DFT results

RbNb(AsO4)2 (space group #12) was studied in r²SCAN, where its formation energy equals -1.93 eV per atom.
Within r2SCAN+rVV10, AuSn4Sb2 (space group #12) is found to have a formation energy of 0.04 eV per atom.
NdNiSb (space group #216) was studied in r²SCAN, where its formation energy equals -0.94 eV per atom.
Within PET-OMat-S (machine-learned potential), MnFe (space group #221) is found to have a formation energy of 0.08 eV per atom.
Within AM05, Sc3TiNiPt (space group Pmma) (2 + 2 superlattice) (remark: doubtful: it includes the strain energy of another functional's geometry) is found to have a formation energy of -0.50 eV per atom.
Within r²SCAN, LaPd3O4 (space group #223) is found to have a formation energy of -1.54 eV per atom.
Within r2SCAN+rVV10, Fr3Rb2AuSb2 (space group #166) is found to have a formation energy of -0.58 eV per atom.
V2FeCu5 (space group #115) was studied in PBEsol, where its formation energy equals 0.15 eV per atom.
Within r²SCAN, LiV3Rh4Sb4 (space group #215) is found to have a formation energy of -0.52 eV per atom.
Within r2SCAN+U, AgCuF3 (space group #12) is found to have a formation energy of -1.59 eV per atom.
Y2FeS4 (space group #166) was studied in r2SCAN+rVV10, where its formation energy equals -1.71 eV per atom.
Within r²SCAN, FeSi-type RuSi (space group P213) is found to have a formation energy of -0.66 eV per atom. As measured, RuSi (phase not stated) has a formation enthalpy of -84.5 kJ/mol, or -0.438 eV/atom (298 K).
AuNb2Se6 (space group #12) was studied in r2SCAN+rVV10, where its formation energy equals -0.69 eV per atom.
AlVO3 (space group #161) was studied in r2SCAN+U, where its formation energy equals -2.92 eV per atom.
SbAs2P (space group Pm) was studied in r2SCAN+rVV10, where its formation energy equals 0.08 eV per atom.
Hf3ZrSe3Te5 (space group #156) was studied in LDA (remark: doubtful: it includes the strain energy of another functional's geometry), where its formation energy equals -1.00 eV per atom.
HfSnO4 (space group P-421m) was studied in HSE06, where its formation energy equals -2.62 eV per atom.
Within r²SCAN, NbFe4Cu (space group #216) is found to have a formation energy of 0.09 eV per atom.
AgCo4MnTe5Se3 (space group #8) was studied in PBEsol, where its formation energy equals -0.20 eV per atom.
Within PET-OMAD-S (machine-learned potential), SrAuSn2 (space group #63) is found to have a formation energy of -0.59 eV per atom.
Within LDA, ScAl3S4F4 (space group P3m1) (remark: doubtful: it relaxed to a cell whose proportions differ from the given one's by over 8%) is found to have a formation energy of -2.29 eV per atom.
Within r2SCAN+rVV10, C10H16MnO9S (space group #4) is found to have a formation energy of -0.67 eV per atom.
Within r²SCAN, LiTiPtGa (space group #216) is found to have a formation energy of -0.89 eV per atom.
Within LDA, Ti4SiC2N3 (space group #160) (remark: doubtful: it includes the strain energy of another functional's geometry) is found to have a formation energy of -1.49 eV per atom.